[r2SCAN meta-GGA] BS2 in P21/c: B rms displacement ⟨u²⟩^(1/2) per Cartesian component at 0 K = 6.5 pm, B rms displacement ⟨u²⟩^(1/2) per Cartesian component at 300 K = 13.6 pm, S rms displacement ⟨u²⟩^(1/2) per Cartesian component at 0 K = 6.2 pm, S rms displacement ⟨u²⟩^(1/2) per Cartesian component at 300 K = 15.3 pm